Simulation summary

Crystal, Space group, System, Functional, Result
BiRbSe2, R-3m, -, r2SCAN shifted to the HSE06 gap + spin-orbit coupling, n(E ⊥ c) at 589 nm 3.89; nc(589 nm) 3.24
Ag4Au4Mg, I4/mmm, -, r2SCAN, free-carrier plasma frequency 7.34 eV; Fermi velocity vF (rms) 11.7 ×10⁵ m/s; ρλ 11.0 ×10⁻¹⁶ Ω m²; minimum plasma frequency 6.95 eV; largest principal value of ωp 8.06 eV; resistivity scaling figure of merit ρλ for the best axis 9.44 ×10⁻¹⁶ Ω m²
A15 AlNb3, Pm-3n, (211)-oriented surface, r2SCAN, surface energy γ 2.12 J m-2
HfS17Th8, C2/m, -, r2SCAN, net magnetic moment μ 0.04 μB/atom